compound & symmetry & case & expt. & theory & remark & longitudinal sound velocity v_l (polycrystalline) [km s⁻¹] & transverse acoustic velocity v_T in polycrystalline form [km s⁻¹] & Debye temperature from elastic wave velocities [K] \\
\hline
Y2TaNbO8 & P2 & - & - & PBEsol & - & 6.204 & 3.295 & 478.1 \\
CaB6 & Pm-3m & - & Debye temperature 1085 K & LDA & - & 10.45 & 5.864 & 908.9 \\
MgCdZn2S4 & Cm & - & - & PBEsol & - & 5.107 & 2.512 & 303.0 \\
Co5Ir & C2/m & - & - & PBEsol & - & 5.830 & 3.217 & 478.0 \\
MnFe2Al & F-43m & - & - & SevenNet-0 (machine-learned potential) & not the ground state & 5.039 & 2.498 & 361.2 \\
CrIr2 & C2/m & - & - & r2SCAN & - & 5.322 & 3.102 & 427.9 \\
Si2Te3S & C2 & - & - & r2SCAN & - & 3.007 & 1.804 & 187.9 \\
Ag3NO4 & P-43m & - & - & MACE-MPA-0 (machine-learned potential) & - & 3.424 & 0.805 & 114.7 \\
Y2CoNi & P4/mmm & - & - & r2SCAN & - & 4.784 & 2.724 & 336.0 \\
SiCO4 & C2221 & - & - & r2SCAN & - & 7.356 & 4.949 & 744.7 \\
MgMnCoPt & F-43m & at the lattice parameters of MgMnRhPt & - & MACE-MPA-0 (machine-learned potential) & - & 4.106 & 2.047 & 278.1 \\
Li3BaSr2P3 & R32 & - & - & PBEsol & - & 4.867 & 2.880 & 335.4 \\
Ba2CaMg6Sb6 & P-31m & - & - & PBEsol & - & 4.152 & 2.443 & 258.0 \\
Ru4Zr3Ge & Im-3m & - & - & HSE06 & - & 6.058 & 3.353 & 441.1 \\
Ti6PdIn & Pm-3 & - & - & PET-OMAD-S (machine-learned potential) & - & 5.457 & 2.863 & 375.3 \\
HfSi5N8 & F-43m & - & - & SevenNet-0+D3(BJ) (machine-learned potential) & - & 9.061 & 4.336 & 693.9 \\